[DFT-r2SCAN] LaYCo4P4 (P4/mmm): free-carrier plasma frequency = 3.95 eV, square root of the mean-square Fermi velocity = 4.56 ×10⁵ m/s, λ × ρ0 = 14.8 ×10⁻¹⁶ Ω m², ħω_p,min = 3.93 eV, largest principal plasma frequency = 4.01 eV, ρλ product along the best axis = 14.5 ×10⁻¹⁶ Ω m²
[DFT-r2SCAN] Fe14GaSi (P4/mmm): free-carrier plasma frequency = 4.16 eV, square root of the mean-square Fermi velocity = 4.12 ×10⁵ m/s, λ × ρ0 = 14.0 ×10⁻¹⁶ Ω m², ħω_p,min = 3.53 eV, largest principal plasma frequency = 4.44 eV, ρλ product along the best axis = 11.9 ×10⁻¹⁶ Ω m²
[DFT-r2SCAN] BaMgAgZn2 (Imm2): free-carrier plasma frequency = 4.95 eV, square root of the mean-square Fermi velocity = 6.30 ×10⁵ m/s, λ × ρ0 = 13.6 ×10⁻¹⁶ Ω m², ħω_p,min = 4.45 eV, largest principal plasma frequency = 5.26 eV, ρλ product along the best axis = 12.0 ×10⁻¹⁶ Ω m²
[DFT-r2SCAN] Y2Fe3Ni (R-3m): free-carrier plasma frequency = 3.48 eV, square root of the mean-square Fermi velocity = 3.25 ×10⁵ m/s, λ × ρ0 = 15.4 ×10⁻¹⁶ Ω m², ħω_p,min = 3.34 eV, largest principal plasma frequency = 3.54 eV, ρλ product along the best axis = 14.4 ×10⁻¹⁶ Ω m²
[DFT-r2SCAN] Sc2HfZr6 (C2/m): free-carrier plasma frequency = 2.88 eV, square root of the mean-square Fermi velocity = 2.64 ×10⁵ m/s, λ × ρ0 = 17.7 ×10⁻¹⁶ Ω m², ħω_p,min = 2.34 eV, largest principal plasma frequency = 3.40 eV, ρλ product along the best axis = 13.2 ×10⁻¹⁶ Ω m²
[DFT-r2SCAN] Sr5AgIn4 (P4/mmm): free-carrier plasma frequency = 4.86 eV, square root of the mean-square Fermi velocity = 7.32 ×10⁵ m/s, λ × ρ0 = 16.2 ×10⁻¹⁶ Ω m², ħω_p,min = 4.32 eV, largest principal plasma frequency = 5.10 eV, ρλ product along the best axis = 14.5 ×10⁻¹⁶ Ω m²
[DFT-r2SCAN] magnesium (P63/mmc): free-carrier plasma frequency = 7.36 eV, square root of the mean-square Fermi velocity = 10.6 ×10⁵ m/s, λ × ρ0 = 10.1 ×10⁻¹⁶ Ω m², ħω_p,min = 6.98 eV, largest principal plasma frequency = 8.06 eV, ρλ product along the best axis = 9.02 ×10⁻¹⁶ Ω m²
[DFT-r2SCAN] Ba3Rh2Au2 (C2/m): free-carrier plasma frequency = 2.13 eV, square root of the mean-square Fermi velocity = 3.66 ×10⁵ m/s, λ × ρ0 = 44.5 ×10⁻¹⁶ Ω m², ħω_p,min = 1.81 eV, largest principal plasma frequency = 2.63 eV, ρλ product along the best axis = 32.6 ×10⁻¹⁶ Ω m²
[DFT-r2SCAN] Y3ScZn (Cmcm): free-carrier plasma frequency = 2.20 eV, square root of the mean-square Fermi velocity = 2.26 ×10⁵ m/s, λ × ρ0 = 25.5 ×10⁻¹⁶ Ω m², ħω_p,min = 0.97 eV, largest principal plasma frequency = 2.60 eV, ρλ product along the best axis = 17.1 ×10⁻¹⁶ Ω m²
[DFT-r2SCAN] BaMgGa4 (P6/mmm): free-carrier plasma frequency = 5.90 eV, square root of the mean-square Fermi velocity = 7.90 ×10⁵ m/s, λ × ρ0 = 12.2 ×10⁻¹⁶ Ω m², ħω_p,min = 3.49 eV, largest principal plasma frequency = 6.80 eV, ρλ product along the best axis = 9.60 ×10⁻¹⁶ Ω m²
[DFT-r2SCAN] Ca2AgAu4Sn3 (P-4m2): free-carrier plasma frequency = 4.94 eV, square root of the mean-square Fermi velocity = 7.83 ×10⁵ m/s, λ × ρ0 = 16.4 ×10⁻¹⁶ Ω m², ħω_p,min = 4.44 eV, largest principal plasma frequency = 5.18 eV, ρλ product along the best axis = 14.4 ×10⁻¹⁶ Ω m²
[DFT-r2SCAN] Ca2Rh5ZnSi2 (P4/mbm): free-carrier plasma frequency = 2.92 eV, square root of the mean-square Fermi velocity = 3.71 ×10⁵ m/s, λ × ρ0 = 24.5 ×10⁻¹⁶ Ω m², ħω_p,min = 2.60 eV, largest principal plasma frequency = 3.46 eV, ρλ product along the best axis = 16.2 ×10⁻¹⁶ Ω m²
[DFT-r2SCAN] LaAu2Al (R-3m): free-carrier plasma frequency = 5.34 eV, square root of the mean-square Fermi velocity = 5.98 ×10⁵ m/s, λ × ρ0 = 11.6 ×10⁻¹⁶ Ω m², ħω_p,min = 3.52 eV, largest principal plasma frequency = 6.05 eV, ρλ product along the best axis = 9.22 ×10⁻¹⁶ Ω m²